Calculated properties

[r²SCAN] SrHfxRu1−xO3 (x = 0.5) (I4/mcm), configurationally random alloy (remark: The cell didn't keep the structure that is given, since the atoms of one kind of site moved 0.26 Å together, so its values are those of a distorted form): heat of formation = -2.85 eV atom⁻¹